Calculated properties

Task: estimate the r²SCAN result for Mg8RhIr2 [Immm].
Answer: ε2 at 3 eV excluding the intraband (Drude) term 11 and ε2 at 5 eV excluding the intraband (Drude) term 3.7

Task: estimate the r²SCAN result for LaNiIn4 [Pmma].
Answer: ε2 at 0.5 eV excluding the intraband (Drude) term 61, ε2 at 0.75 eV excluding the intraband (Drude) term 47, ε2 at 1 eV excluding the intraband (Drude) term 45, ε2 at 1.25 eV excluding the intraband (Drude) term 47, ε2 at 1.5 eV excluding the intraband (Drude) term 38 and ε2 at 2 eV excluding the intraband (Drude) term 23

Q: What does r²SCAN give for Y5Ni2Sb [I4/mcm]?
A: The ε2 at 0.5 eV excluding the intraband (Drude) term is 73, the ε2 at 0.75 eV excluding the intraband (Drude) term is 45, the ε2 at 1 eV excluding the intraband (Drude) term is 33, the ε2 at 1.25 eV excluding the intraband (Drude) term is 27, the ε2 at 1.5 eV excluding the intraband (Drude) term is 20 and the ε2 at 2 eV excluding the intraband (Drude) term is 16.

Task: estimate the r²SCAN result for Y2SnN [P63/mmc].
Answer: ε2 at 3 eV excluding the intraband (Drude) term 9.5 and ε2 at 5 eV excluding the intraband (Drude) term 6.3

Task: estimate the r²SCAN result for HfRu4Ga3 [Pmmm].
Answer: ε2 at 3 eV excluding the intraband (Drude) term 16 and ε2 at 5 eV excluding the intraband (Drude) term 11

Q: What does r²SCAN give for AgGaSn [Cm]?
A: The ε2 at 0.5 eV excluding the intraband (Drude) term is 126, the ε2 at 0.75 eV excluding the intraband (Drude) term is 102, the ε2 at 1 eV excluding the intraband (Drude) term is 66, the ε2 at 1.25 eV excluding the intraband (Drude) term is 50, the ε2 at 1.5 eV excluding the intraband (Drude) term is 40 and the ε2 at 2 eV excluding the intraband (Drude) term is 25.

Task: estimate the r²SCAN result for CaLaIr4 [F-43m].
Answer: ε2 at 3 eV excluding the intraband (Drude) term 9.6 and ε2 at 5 eV excluding the intraband (Drude) term 6.8

Q: What does r²SCAN give for La2MgRh5B2 [P4/mbm]?
A: The ε2 at 0.5 eV excluding the intraband (Drude) term is 85, the ε2 at 0.75 eV excluding the intraband (Drude) term is 37, the ε2 at 1 eV excluding the intraband (Drude) term is 22, the ε2 at 1.25 eV excluding the intraband (Drude) term is 17, the ε2 at 1.5 eV excluding the intraband (Drude) term is 15 and the ε2 at 2 eV excluding the intraband (Drude) term is 15.